DFT results

According to PBEsol, NaIn2SbTe2 (#119) has a lowest optical phonon frequency at Γ (imaginary shown as negative) of 26.96 cm^-1.
According to r2SCAN, AcHgO6I (#149) has an a-axis length of 5.644 angstrom and a lattice parameter c of 5.122 angstrom.
At the r2SCAN level, W2Nb (#63) (-2.4% biaxial strain in the (100) plane) shows an a-axis length of 3.265 angstrom, a cell parameter along the b axis of 13.32 angstrom, a lattice parameter c of 4.425 angstrom, a mass density of 15.90 g cm⁻³, an avg. NN distance r_NN of 2.719 angstrom and a min. Nb–1NN distance of 2.750 angstrom.
According to PBEsol, Ga4AlN2P3 (#160) (at 10 GPa) has a volume per atom of 15.0 Å^3/atom.
According to r²SCAN+rVV10, Ba3ZnP3 (#64) has a volume per atom of 30.1 Å^3/atom.
At the r²SCAN with spin–orbit coupling level, MnPd7 (#225) shows a Mn orbital moment for magnetization along the a axis of 0.006 μB.
At the r2SCAN level, Cu3ZnGa (#63) shows an interband contribution to ε_2 at 0.5 eV of 57, an interband contribution to ε_2 at 0.75 eV of 31, an interband contribution to ε_2 at 1 eV of 23, an interband contribution to ε_2 at 1.25 eV of 14, an interband contribution to ε_2 at 1.5 eV of 10 and an interband contribution to ε_2 at 2 eV of 6.3.
At the PET-OMat-S (machine-learned potential) level, CaAu2GaGe (#107) shows an E_f of -0.50 eV atom⁻¹.
At the r2SCAN level, MoCr7 (#139) (+2% biaxial strain in the (001) plane) shows a (001) out-of-plane strain of -1.081 %.
According to r2SCAN, Mn5Fe2 (#15) has a net magnetic moment μ of 0.00 μ_B/atom.
At the r²SCAN+rVV10 level, K3BaCoHf4O12 (#156) shows a calculated smallest direct band-gap energy E_g,dir of 2.29 eV.
According to r2SCAN, Sr4Zn3Si (Pmm2) has a Zn–Zn nearest-neighbor distance of 2.54 angstrom, a NN Zn–Si separation of 2.59 angstrom, a NN Sr–Zn separation of 3.24 angstrom and a NN Sr–Si separation of 3.32 angstrom.
At the vdW-DF-cx level, YZrF6 (#225) (+1.5% uniaxial strain along [110]) shows a lowest optical phonon frequency at Γ (imaginary shown as negative) of -56.11 cm^-1.
According to Slack's formula on r²SCAN's elastic constants, hexagonal perovskite Ba5Ta4O15 has a lattice thermal conductivity estimated with the Slack equation at 300 K of 4.8 W/mK.
According to r2SCAN, Pd6TeSe (#38) has a 4d orbital population per Pd atom (occupied states) of 9.3, a band center ε_4d − E_F of occupied Pd states of -2.67 eV, a 5s orbital population per Te atom (occupied states) of 1.7, a band center ε_5s − E_F of occupied Te states of -12.72 eV, a 5p orbital population per Te atom (occupied states) of 3.9 and a band center ε_5p − E_F of occupied Te states of -5.29 eV.
At the HSE06 level, In2Al2P3As (R3m) (+1.5% biaxial strain in the (0001) plane) shows a (0001) out-of-plane strain of -0.788 %.